We ran r²SCAN+rVV10 on VSb<sub>3</sub>S<sub>6</sub> [P2<sub>1</sub>/m] and found that its volume of the conventional unit cell (Z = 2) is 471.8 Å³.
We ran r²SCAN on Mg<sub>3</sub>Y<sub>2</sub>Sb<sub>4</sub> [P-43m] and found that its volume of the conventional unit cell (9 atoms) is 318.2 Å³.
We ran LDA on ordered Cd<sub>0.75</sub>Zn<sub>0.25</sub>Se [I-42m] and found that its volume of the conventional unit cell (16 atoms) is 413.2 Å³.
We ran r²SCAN on KBaScGe<sub>2</sub>O<sub>7</sub> [Cc] and found that its volume of the conventional unit cell (Z = 4) is 689.3 Å³.
When Be<sub>3</sub>HgS<sub>4</sub> [P-43m] is calculated with r²SCAN, the volume of the conventional unit cell is 136.2 Å³, the number of formula units Z is 1 and the volume per atom is 17.02 Å³.
When MgAuAg<sub>3</sub> [Cmcm] is calculated with EAM (force field) (remark: doubtful: it relaxed to a cell whose proportions differ from the given one's by over 8%), the volume of the conventional unit cell is 355.4 Å³, the number of atoms in the cell is 20 and the volume per atom is 17.77 Å³.
When Y<sub>4</sub>Ir<sub>2</sub>Pd [C2/m] is calculated with HISS, the volume of the conventional unit cell (Z = 2) is 318.4 Å³.
When GaAsP<sub>2</sub>Se<sub>6</sub> [P2<sub>1</sub>] is calculated with PET-OMat-S (machine-learned potential), the volume of the conventional unit cell is 554.5 Å³ and the number of atoms in the cell is 20.